First-principles data

Within r2SCAN meta-GGA, YHf4Ru5 [P4/mmm] is found to have a mean Bader charge on yttrium atoms of 1.51 e, a mean Bader charge on hafnium atoms of 1.59 e and a mean Bader charge on ruthenium atoms of -1.57 e.

Within r2SCAN meta-GGA, Pd6Bi2Te [Immm] is found to have an optical reflectivity R at 450 nm of 43 %, an optical reflectivity R at 550 nm of 50 %, an optical reflectivity R at 633 nm of 50 % and an optical reflectivity R at 650 nm of 50 %.

Within r2SCAN+rVV10, NaPuTeSe [R3m] is found to have a magnetization of 0.50 T.

Li₂TlPO₄ [I4̄2m] ([100] axis strained uniaxially by -1%) was studied in LDA+SOC, where its strain energy equals 0.203 meV atom⁻¹ and its σ (uniaxial, tension positive) equals -0.553 GPa.

Sb2CNS3F11 [P-1] was studied in r2SCAN+rVV10, where its magnetization M equals 0.06 μB per atom.

Within HSE06 hybrid DFT, KTi3F9 [C2] is found to have a calculated energy band gap of 0.00 eV.

Within r2SCAN with HSE06 band edges, Ce_Lu in RbLuO₂ (rubidium lutetium oxide) [R3̄m] is found to have a N_unpaired (q = +1) of 0.00 and a N_unpaired (q = 0) of 1.

Within r2SCAN meta-GGA, the Zr-Zn-Ga compound Zr₄ZnGa₃ [Pmm2] is found to have a partial DOS of Zr 4d states at E_F per eV and Zr atom of 1.07, a partial DOS of Zn 3d states at E_F per eV and Zn atom of 0.031, a partial DOS of Ga 4s states at E_F per eV and Ga atom of 0.006 and a partial DOS of Ga 4p states at E_F per eV and Ga atom of 0.18.

EuYbH₂I₂ [P4mm] was studied in r2SCAN+rVV10, where its volume per atom equals 23.7 Å³ per atom.

Sn₂As₃P [Cm] was studied in HSE06 hybrid DFT, where its calculated minimum direct energy gap equals 1.80 eV and its density equals 4.92 g/cm3.

Within r2SCAN meta-GGA, the Y-Ni-Zn compound Y₂Ni₁₆Zn [R3m] is found to have a plasma frequency of 2.93 eV, a Fermi velocity v_F (rms) of 1.87 ×10⁵ m/s, an electrical resistivity times electron MFP of 16.4 ×10⁻¹⁶ Ω m², a lowest Drude plasma frequency of 2.76 eV, a plasma frequency along the direction where it is highest of 3.01 eV and a best-axis ρλ of 15.7 ×10⁻¹⁶ Ω m².

Mg_In in WZ InAs was studied in DD-RSH-CAM, where its (0/-) thermodynamic transition level above the valence band edge equals 0.04 eV and its (0/-) thermodynamic transition level below the conduction band edge equals 0.52 eV.

NaPtF₆ (sodium platinum fluoride) [R3̄] was studied in r2SCAN meta-GGA, where its partial DOS of Pt 5d states at E_F per eV and Pt atom equals 1.18 and its partial DOS of F 2p states at E_F per eV and F atom equals 0.24.

TaFeIrGa [F-43m] was studied in r2SCAN meta-GGA, where its unscreened Drude plasma frequency ħω_p equals 2.95 eV, its lowest bulk plasmon energy equals 16.74 eV, its solar absorptivity of the opaque material equals 51 %, its T_vis of a 10 nm film equals 23 % and its interband ε_2 averaged over 800–2500 nm equals 26.

KMnHfS₃ (potassium manganese hafnium sulfide) [Cmcm] was studied in r2SCAN meta-GGA, where its transport spin polarization equals -100 %.

Within r2SCAN meta-GGA, KLaSiO₄ [Pnma] is found to have an absolute value of the nuclear quadrupole coupling constant of lanthanum of 79.9 MHz, a highest zero-field quadrupole resonance frequency of the La nuclei of 16.0 MHz, an electric field gradient V_zz at Si of 0.27 ×10²¹ V/m² and an asymmetry parameter η of the Si EFG tensor of 0.52.

Within rVV10, tetragonal CHN [I4mm] (under 3 GPa pressure) is found to have a softest optical mode frequency at q = 0 (negative if unstable) of 277.3 cm^-1.

RbAgPbCl₆ (rubidium silver lead chloride) [P312] was studied in r2SCAN+rVV10, where its hole effective mass in the ab plane equals 13 m0 and its m_h* along c equals 28 m0.

FeAlO₃ (iron aluminum oxide) [R3̄] was studied in r2SCAN+U, where its hole effective mass in the ab plane equals 3.3 m0 and its m_h* along c equals 41 m0.

a hexagonal Mg (0001)/hexagonal ZrB₂ (101̄1) junction was studied in r2SCAN+rVV10, where its ideal work of separation equals 2.13 J/m², its minimum distance across the interface d_min equals 2.42 angstrom and its junction contact potential equals -0.294 eV.

N_O in PdSe₂O₅ [C2/c] (on the 8f position with (x, y, z) = (0.13, 0.23, 0.51)) was studied in r2SCAN+rVV10 with HSE06 band edges, where its PL band width W(300 K) for hole capture by the -1 state equals 0.38 eV.

Within r2SCAN meta-GGA, SrAgF₄ (strontium silver fluoride) [C2/m] is found to have an electric field gradient V_zz at Ag of -10.8 ×10²¹ V/m², an asymmetry parameter η of the Ag EFG tensor of 0.46, an electric field gradient V_zz at Sr of 0.77 ×10²¹ V/m², an asymmetry parameter η of the Sr EFG tensor of 0.09, an absolute value of the nuclear quadrupole coupling constant of strontium of 5.71 MHz and a highest zero-field quadrupole resonance frequency of the Sr nuclei of 0.951 MHz.

a cubic SrO (100)/cubic CaO (100) junction, coincidence cell 2 was studied in r2SCAN+rVV10, where its ideal work of separation equals 0.377 J/m², its minimum distance across the interface d_min equals 2.73 angstrom and its potential step due to the interface dipole equals -0.193 eV.

Y7Pt2S2 [Imm2] was studied in r2SCAN meta-GGA (remark: metallic, and in good metals electrons carry most of the heat), where its B/G equals 1.95, its longitudinal wave velocity equals 4.13 km/s, its v_t equals 2.28 km/s, its mean sound speed equals 2.54 km/s, its θ_D equals 260 K and its amorphous limit of the lattice thermal conductivity equals 0.57 W/(m K).